Calculated properties

We ran DFT-r2SCAN on La2Cu5Zn12 (R-3m) and found that its unit cell volume (hexagonal axes) is 888.1 Å³ and its number of formula units Z is 3.